| compound | symmetry | method | Miller ratio [pm/V] |
|---|---|---|---|
| BaCaAl4O8 | Imm2 | r2SCAN meta-GGA | 0.059 |